Q: What does r2SCAN+rVV10 give for a random mixed crystal of Cd<sub>0.636</sub>Zn<sub>0.364</sub>Se (P6<sub>3</sub>mc, no. 186)?
A: The volume per atom is 26.1 A^3/atom.

Task: estimate the HSE06+SOC result for the In<sub>0.8125</sub>Ga<sub>0.1875</sub>P–In<sub>0.625</sub>Ga<sub>0.375</sub>As heterointerface grown on InP(001).
Answer: conduction-band edge of the second layer above that of the first layer -0.431 eV, valence-band edge of the first layer above that of the second layer -0.402 eV, computed energy gap of the first layer 1.368 eV and computed energy gap of the second layer 0.536 eV